- Rb3NaPu2O9 (rubidium sodium plutonium oxide) (P-3m1): r²SCAN mh (∥ ab) 5.4 mₑ, hole effective mass along the c axis 2.4 mₑ
- C8H8Br2F2 (P21/c): r2SCAN+rVV10 m* of holes at 7° from the a-axis 4.5 mₑ, hole eff. mass (b direction) 6.4 mₑ, effective mass of holes at 7° to the ab-plane normal 39 mₑ
- C4Ca3O12Pb (R32): r²SCAN mh (∥ ab) 4.6 mₑ, hole effective mass along the c axis 8.4 mₑ
- K4BiNp3S8 (R-3m): r2SCAN+rVV10 mh (∥ ab) 1.1 mₑ, hole effective mass along the c axis 29 mₑ